{"compound": "Cu3VSe2S2", "space_group": "No. 35", "method": "r2SCAN", "S_vib(50 K) [J/(mol K)]": 27.2, "S_vib(100 K) [J/(mol K)]": 81.6, "S_vib(200 K) [J/(mol K)]": 176.8, "S_vib(298 K) [J/(mol K)]": 245.6, "S_vib(600 K) [J/(mol K)]": 377.6, "S_vib(1000 K) [J/(mol K)]": 478.4}
{"compound": "SrAg2Se2", "space_group": "No. 164", "method": "r2SCAN+rVV10", "S_vib(50 K) [J/(mol K)]": 44.5, "S_vib(100 K) [J/(mol K)]": 103.5, "S_vib(200 K) [J/(mol K)]": 181.0, "S_vib(298 K) [J/(mol K)]": 229.0, "S_vib(600 K) [J/(mol K)]": 315.0, "S_vib(1000 K) [J/(mol K)]": 378.5}
{"compound": "SrSi2O5", "space_group": "Cmce", "method": "r2SCAN", "S_vib(50 K) [J/(mol K)]": 4.8, "S_vib(100 K) [J/(mol K)]": 22.4, "S_vib(200 K) [J/(mol K)]": 66.4, "S_vib(298 K) [J/(mol K)]": 111.2, "S_vib(600 K) [J/(mol K)]": 219.2, "S_vib(1000 K) [J/(mol K)]": 312.0}
{"compound": "Mg2HfO4", "space_group": "No. 12", "method": "r2SCAN", "S_vib(50 K) [J/(mol K)]": 7.0, "S_vib(100 K) [J/(mol K)]": 25.9, "S_vib(200 K) [J/(mol K)]": 74.9, "S_vib(298 K) [J/(mol K)]": 120.4, "S_vib(600 K) [J/(mol K)]": 224.0, "S_vib(1000 K) [J/(mol K)]": 308.7}
{"compound": "BaMgP2O7 (barium magnesium diphosphate)", "space_group": "No. 14", "method": "r2SCAN", "S_vib(50 K) [J/(mol K)]": 16, "S_vib(100 K) [J/(mol K)]": 55, "S_vib(200 K) [J/(mol K)]": 131, "S_vib(298 K) [J/(mol K)]": 196, "S_vib(600 K) [J/(mol K)]": 344, "S_vib(1000 K) [J/(mol K)]": 472}
{"compound": "Sr2VN3", "space_group": "No. 15", "method": "r2SCAN", "S_vib(50 K) [J/(mol K)]": 11.4, "S_vib(100 K) [J/(mol K)]": 40.8, "S_vib(200 K) [J/(mol K)]": 95.4, "S_vib(298 K) [J/(mol K)]": 138.6, "S_vib(600 K) [J/(mol K)]": 229.2, "S_vib(1000 K) [J/(mol K)]": 301.8}
{"compound": "SrAuScS3", "space_group": "No. 11", "method": "r2SCAN", "S_vib(50 K) [J/(mol K)]": 22.8, "S_vib(100 K) [J/(mol K)]": 66.6, "S_vib(200 K) [J/(mol K)]": 142.8, "S_vib(298 K) [J/(mol K)]": 196.2, "S_vib(600 K) [J/(mol K)]": 297.0, "S_vib(1000 K) [J/(mol K)]": 372.6}
{"compound": "NaSrCrF6", "space_group": "P21/c", "method": "r2SCAN+U", "S_vib(50 K) [J/(mol K)]": 24.3, "S_vib(100 K) [J/(mol K)]": 72.9, "S_vib(200 K) [J/(mol K)]": 164.7, "S_vib(298 K) [J/(mol K)]": 235.8, "S_vib(600 K) [J/(mol K)]": 378.9, "S_vib(1000 K) [J/(mol K)]": 490.5}